DFT results

| compound | space group | theory | unit cell volume [Å³] | number of formula units Z |
|---|---|---|---|---|
| Cr4Ga4Al13 | F-43m | GGA-PBE | 1362 | 4 |